Computed values

At the r2SCAN meta-GGA level, Mg3CdS4 (space group P-43m) (at 300 K) shows a third-order anharmonic force in classically sampled thermal configurations as a percent of the harmonic force of 21, a percentage of the inverse lifetime of heat-carrying phonons due to four-phonon collisions of 11 and a coherences' conductivity κC as a percentage of total lattice thermal conductivity of 2. According to r2SCAN meta-GGA, Cu6TaNbSe8 (space group F-43m) (at 600 K) has a third-order anharmonic force in classically sampled thermal configurations as a percent of the harmonic force of 27, a percentage of the inverse lifetime of heat-carrying phonons due to four-phonon collisions of 18 and a coherences' conductivity κC as a percentage of total lattice thermal conductivity of 5. According to r2SCAN meta-GGA, Nd3TaO7 (space group C2221) (T = 300 K) has a third-order anharmonic force in classically sampled thermal configurations as a percent of the harmonic force of 15, a percentage of the inverse lifetime of heat-carrying phonons due to four-phonon collisions of 16 and a coherences' conductivity κC as a percentage of total lattice thermal conductivity of 18. According to r2SCAN meta-GGA, perovskite caesium cadmium fluoride (T = 300 K) has a third-order anharmonic force in classically sampled thermal configurations as a percent of the harmonic force of 27, a percentage of the inverse lifetime of heat-carrying phonons due to four-phonon collisions of 18 and a coherences' conductivity κC as a percentage of total lattice thermal conductivity of 13. At the r²SCAN+U level, Ni2CrTi3(PO4)6 (space group R3) (T = 600 K) shows a third-order anharmonic force in classically sampled thermal configurations as a percent of the harmonic force of 19, a percentage of the inverse lifetime of heat-carrying phonons due to four-phonon collisions of 19 and a coherences' conductivity κC as a percentage of total lattice thermal conductivity of 45. At the r²SCAN+rVV10 level, CuMoTeO6 (space group P21212) (T = 300 K) shows a third-order anharmonic force in classically sampled thermal configurations as a percent of the harmonic force of 15, a percentage of the inverse lifetime of heat-carrying phonons due to four-phonon collisions of 16 and a coherences' conductivity κC as a percentage of total lattice thermal conductivity of 18. According to r2SCAN meta-GGA, Sr3YIrO6 (space group R-3c) (T = 300 K) has a third-order anharmonic force in classically sampled thermal configurations as a percent of the harmonic force of 15, a percentage of the inverse lifetime of heat-carrying phonons due to four-phonon collisions of 5 and a coherences' conductivity κC as a percentage of total lattice thermal conductivity of 8.